{"compound": "Cu3O5Sr2", "space_group": "Cmmm, #65", "system": "neutral copper vacancy (V_Cu), 2c position, (x, y, z) = (0.5, 0, 0.5), copper-rich environment", "method": "r²SCAN", "unrelaxed formation energy [eV]": 2.98, "change of net moment [μB]": 0.9}
{"compound": "In3GaN4", "space_group": "Cm", "system": "neutral N vacancy, site 2a at 0.43 0 0.1, N-rich", "method": "r²SCAN", "unrelaxed formation energy [eV]": 0.55}